Calculated properties

cesium rubidium palladium fluoride Cs2RbPdF6 (I4/mmm) by r²SCAN -> shortest Pd–F bond length 1.96 Å, shortest Rb–F bond length 2.63 Å, shortest Cs–F bond length 3.26 Å
aluminum monoselenide (P6_3mc), two-dimensional crystal, thickness of 2 layers by PET-MAD-S 1.6+D3(BJ) (machine-learned potential) -> cleavage energy Ecl 0.26 J/m2
Tb-Ni-Sn compound Tb6Ni2Sn (Immm) by r²SCAN -> reflectance at a wavelength of 450 nm 51 %, reflectance at a wavelength of 550 nm 50 %, reflectance at a wavelength of 633 nm 54 %, reflectance at a wavelength of 650 nm 55 %
Ta-V-Ir compound Ta3V3Ir2 (R32) by r²SCAN -> Ta 5d electron count per atom (filled states) 4.1, normalized first moment of the occupied Ta 5d projected density of states about EF -2.69 eV, V 3d electron count per atom (filled states) 3.9, normalized first moment of the occupied V 3d projected density of states about EF -1.88 eV, Ir 5d electron count per atom (filled states) 7.8, normalized first moment of the occupied Ir 5d projected density of states about EF -3.89 eV
Fe(110)/CaWO4(001) (scheelite structure) stack by r²SCAN+rVV10 with HSE06 band edges -> Schottky barrier Φn 1.25 eV
CuMnVS4 (Imma), at 300 K by r²SCAN -> force from third-order IFCs as % of that from second-order IFCs at classical thermal displacements 20, percentage contribution of four-phonon processes to the scattering of heat-carrying phonons 6, percentage contribution of tunneling to thermal conductivity 4
Sc4SeS5 (C2/m), Se-site vacancy (V_Se) by HSE06 (remark: further charges may be stable) -> (2+/+) thermodynamic transition level above the valence band edge 0.92 eV, (2+/+) thermodynamic transition level below the conduction band edge 0.07 eV, (+/0) thermodynamic transition level above the valence band edge 0.97 eV, (+/0) thermodynamic transition level below the conduction band edge 0.02 eV
Zn2TeO5 (P2_1), wavelength: 193, thickness: 1200, diameter: 40, bias: 3, gap: HSE06, bands: semilocal by HSE06, with r²SCAN's spin-orbit correction -> calculated energy gap of the photodiode's absorbing layer 2.75 eV
silver gold tin sulfide Ag2AuSnS4 (I-42m) by r²SCAN -> unscreened plasma energy of the conduction electrons 2.42 eV, lowest plasmon frequency 1.26 eV, width of the transparency window above the plasmon 0.00 eV, solar absorptance αs (opaque) 73 %, visible light transmittance of a 10 nm film 64 %, hyperbolic window width 0.00 eV
rock-salt MgO(100) deposited on rock-salt CdO(100) by r²SCAN+rVV10 with HSE06 band edges -> ΔEv (MgO relative to CdO) -0.633 eV, ΔEc (MgO relative to CdO) 5.18 eV
In4GaAs3Sb2 (R3m), under 3 GPa pressure by r²SCAN -> lowest zone-center optical phonon frequency (negative if imaginary) 25.84 cm^-1
RhAg2Au8 (C2/m) by r²SCAN -> resistivity–mean free path product along the worst axis 17.2 ×10⁻¹⁶ Ω m²
theta-aluminium oxide (C2/m), Al-site Hf next to an Al-site vacancy (Hf_Al–V_Al) by r²SCAN -> binding energy (energy cost of separating the pair) for Hf_Al^{+} + V_Al^{0} ⇌ (Hf_Al-V_Al)^{+} 0.53 eV, binding energy (energy cost of separating the pair) for Hf_Al^{+} + V_Al^{-} ⇌ (Hf_Al-V_Al)^{0} 0.80 eV, binding energy (energy cost of separating the pair) for Hf_Al^{+} + V_Al^{2-} ⇌ (Hf_Al-V_Al)^{-} 1.20 eV
tin(II) sulfide (Cmc2_1) by r²SCAN+SOC -> ratio of a-axis electrical conductivity to relaxation time at 600 K without doping 5.4e-05 ×10¹⁸ per Ω m s, ratio of a-axis electrical conductivity to relaxation time at 900 K without doping 0.0046 ×10¹⁸ per Ω m s, intrinsic b-axis conductivity per unit relaxation time (σb/τ) at T = 600 K 0.00018 ×10¹⁸ per Ω m s, intrinsic b-axis conductivity per unit relaxation time (σb/τ) at T = 900 K 0.013 ×10¹⁸ per Ω m s, c-axis electrical conductivity per relaxation time σ/τ of the undoped material at 600 K 0.00012 ×10¹⁸ per Ω m s, c-axis electrical conductivity per relaxation time σ/τ of the undoped material at 900 K 0.0083 ×10¹⁸ per Ω m s
ZrNi2Pt (P4/mmm) by r²SCAN -> Zr-4d N(EF) per eV per Zr atom 0.22, Ni-3d N(EF) per eV per Ni atom 0.26, Pt-5d N(EF) per eV per Pt atom 0.028
pyrite-type MnTe2 (Pa-3) by r²SCAN+rVV10 -> electric field gradient Vzz at Mn -0.83 ×10²¹ V/m², (Vxx − Vyy)/Vzz at the Mn site 0.88, absolute value of the nuclear quadrupole coupling constant of manganese 6.62 MHz, highest ν_NQR(Mn) 1.78 MHz, electric field gradient Vzz at Te 63.6 ×10²¹ V/m², (Vxx − Vyy)/Vzz at the Te site 0.00
silicon, substitutional Sn next to substitutional Te (Sn_Si–Te_Si) by HSE06 (remark: shallow levels aren't counted) -> highest stable charge state q_max 2 e, most negative thermodynamically stable charge state 0 e
CuAu-ordered InGaP2 (P-4m2), P-site O (O_P), growth conditions most conducive to defect formation by r²SCAN with HSE06 band edges (remark: further charges may be stable) -> formation energy (EF = Eg/2) 1.90 eV
Ta-W compound TaW (Fd-3m) by Meep, on r²SCAN -> dense-line contrast of the mask 90.5 %, best focus (BF) difference between two pitches on the photomask 10.2 nm
AlS (C2/m) by r²SCAN+rVV10 -> volume 22.9 Å³/atom
hafnium rhodium arsenide HfRh5As (P4/mmm) by r²SCAN -> resistivity–mean free path product along the worst axis 13.1 ×10⁻¹⁶ Ω m²
La-Co-Ga compound LaCoGa (P2_1/c) by r²SCAN -> rigidity modulus 29.6 GPa, modulus of elasticity 77.9 GPa, Poisson coefficient 0.32, crystallographic density Dx 7.16 g/cm³, bulk modulus under hydrostatic loading 70.2 GPa, universal anisotropy index (5G_V/GR + KV/KR − 6) 0.68
strontium arsenide SrAs (P-62m) by r²SCAN+SOC (remark: The undoped crystal's own electrons and holes change the coefficient by 10 μV/K or more up to 10¹⁸ per cm³ at 300 K, up to 10¹⁹ at 600 K and up to 10²⁰ at 900 K, and the second set's often at heavier doping and lower temperature too. Those values, of which some even have their sign reversed, hang on the gap, and on giving electrons and holes the same relaxation time. r2SCAN usually makes a gap too narrow. HSE06 gives these bands a gap of 0.55 eV) -> thermopower S (undoped, T = 300 K) -270 μV K⁻¹, thermopower S (undoped, T = 600 K) -193 μV K⁻¹, thermopower S (undoped, T = 900 K) -172 μV K⁻¹
C8H12ClN3O3S (P21) by r²SCAN+rVV10 -> volume 9.4 Å³/atom
Ca(BC4N4)2·3H2O (P-1) by r²SCAN+rVV10 -> elastic stiffness constant C11 12.5 GPa, elastic stiffness constant C12 4.8 GPa, elastic stiffness constant C13 3.1 GPa, elastic stiffness constant C22 18.1 GPa, elastic stiffness constant C23 6.8 GPa, elastic stiffness constant C33 24.4 GPa
Fe-Ga compound Fe2Ga3 (P-3m1), (0001) surface plane, 9.8 Å thin film by r²SCAN -> average nearest-neighbor distance ⟨dNN⟩ 2.430 Å, geometric slab thickness excluding atomic radii 8.917 Å, smallest interatomic separation 2.387 Å
V-Mo compound VMo8 (I4/mmm), (100) surface plane, 9.3 Å thin film by HSE06 -> calculated band gap 0.00 eV
CsPbPO4 (Pnma) by r²SCAN -> electron polaron coupling constant α 5.91, hole Fröhlich coupling constant 11.7, effective longitudinal optical phonon frequency 30 meV
SrCaYRuO6 (P2_1), (010) surface plane by r²SCAN -> surface energy per unit area 1.34 J/m2
P2TeO7 (P-1) by r²SCAN+rVV10 -> energy above the convex hull 10 meV per atom, cohesive energy per atom 4.90 eV/atom, crystallographic density Dx 3.85 g/cm³, DFT+SOC formation energy -1.935 eV/atom; vs lab value: P2TeO7 (phase not stated): formation enthalpy = -1925.9 kJ/mol (298 K)
silver indium gallium chloride AgInGa2Cl8 (P-3) by r²SCAN+rVV10 -> energy separation between the two highest valence bands 0.00 eV
zirconium palladium copper silicide ZrPdCuSi2 (I-4m2) by r²SCAN -> average QTAIM atomic volume of Zr 14.5 Å3, average QTAIM atomic volume of Pd 17.9 Å3, average QTAIM atomic volume of Cu 12.2 Å3, average QTAIM atomic volume of Si 15.2 Å3